| Crystal | Symmetry | Functional | Remark | Result |
|---|---|---|---|---|
| C12H12Br2Cl2CuN2 | #2 | HSE06+D3(BJ) | - | cell volume 372.6 Å³; number of atoms in the cell 31; volume per atom 12.02 Å³ |
| KGd2ONI2 | Cmme | r²SCAN+rVV10 | - | cell volume (Z = 4) 725.8 Å³ |
| In2Al2SbAs3 | P3m1 | GGA-PBEsol | - | cell volume 216.1 Å³; number of formula units Z 1 |
| Ga4IrRuY2 | #38 | r²SCAN | - | cell volume (16 atoms) 291.7 Å³; volume per atom 18.23 Å³ |
| ZnAuIrZr | #119 | BEEF-vdW | - | cell volume (Z = 2) 136.2 Å³ |
| ZnSn7O8 | #25 | r²SCAN+D3(BJ) | - | cell volume (16 atoms) 274.6 Å³; volume per atom 17.16 Å³ |
| bcc Ti | - | GFN1-xTB (tight binding) | - | cell volume (2 atoms) 35.59 Å³ |
| Y2Th | R-3m | r²SCAN | - | cell volume (hexagonal axes, Z = 3) 292.9 Å³; volume per atom 32.54 Å³ |
| L10 PdMn | #123 | PET-OMat-S (machine-learned potential) | not the ground state | cell volume (Z = 1) 30.36 Å³ |
| HgSbAs | #12 | r²SCAN+D3(BJ) | - | cell volume (12 atoms) 323.5 Å³ |
| Ni2Fe5 | #139 | r²SCAN | - | cell volume (14 atoms) 160.4 Å³ |
| HgCdSe2 | #156 | GGA-PBEsol | - | cell volume 114.4 Å³; number of atoms in the cell 4 |
| ZnZr4C2Sb | #187 | HSE06 | - | cell volume 139.5 Å³; number of atoms in the cell 8 |
| AlBe4Ni | #216 | r²SCAN | - | cell volume 216.0 Å³; number of formula units Z 4; volume per atom 9.000 Å³ |
| CsCl-type CdYb | - | r²SCAN | - | cell volume 52.44 Å³; number of formula units Z 1 |
| Co2TaZr | #11 | GGA-PBEsol | - | cell volume (8 atoms) 118.3 Å³ |
| ZnMg2S2Se | #107 | PET-OMat-S+D3(BJ) (machine-learned potential) | - | cell volume (Z = 2) 212.6 Å³ |
| La5Cu4GaAl15 | I4mm | r²SCAN | - | cell volume (50 atoms) 989.0 Å³ |
| Zn4S2SeTe | I-42m | SevenNet-l3i5 (machine-learned potential) | - | cell volume 372.6 Å³; number of formula units Z 2 |
| CaBiSbTiO6 | #146 | rev-vdW-DF2+U | - | cell volume (hexagonal axes) 422.4 Å³; number of atoms in the cell 30 |
| Ti3Zr3Ge2P | #189 | vdW-DF-cx | - | cell volume 154.5 Å³; number of formula units Z 1 |
| Ca3BrCl5 | Amm2 | r²SCAN | - | cell volume 443.5 Å³; number of formula units Z 2 |
| Nb5PbSe8 | #12 | r²SCAN | - | cell volume 591.9 Å³; number of atoms in the cell 28; volume per atom 21.14 Å³ |
| CuPb2H6 | #139 | r²SCAN | - | cell volume 197.0 Å³; number of formula units Z 2 |
| TiHoO3Cl | #12 | r²SCAN | - | cell volume (24 atoms) 353.3 Å³; volume per atom 14.72 Å³ |
| AuRbSeS | #26 | r²SCAN+rVV10 | - | cell volume 218.6 Å³; number of formula units Z 2; volume per atom 27.32 Å³ |
| SnCd3Se5 | #21 | r²SCAN+rVV10 | - | cell volume (Z = 4) 1036 Å³ |
| Mg3PbF8 | Cmmm | PET-MAD-S 1.6 (machine-learned potential) | - | cell volume 281.0 Å³; number of formula units Z 2 |
| ScAgCs2I6 | #225 | r²SCAN | - | cell volume 1666 Å³; number of atoms in the cell 40 |
| KAg2SbS4 | I-42m | BLYP | it relaxed far from the starting structure | cell volume (16 atoms) 464.8 Å³ |
| NbWSi2 | #166 | GGA-PBEsol | - | cell volume (hexagonal axes) 192.0 Å³; number of atoms in the cell 12; volume per atom 16.00 Å³ |
| V2Mn3CoSi2 | R3m | GGA-PBEsol | - | cell volume (hexagonal axes) 260.6 Å³; number of atoms in the cell 24; volume per atom 10.86 Å³ |